Simulation summary

According to r2SCAN+rVV10, Se₂S (#1) has a m_e* (9° from [1−10]) of 0.83 m_0, a m_e* (5° from [110]) of 1.4 m_0 and an electron m* at 9° relative to the a–b plane normal of 5.2 m_0.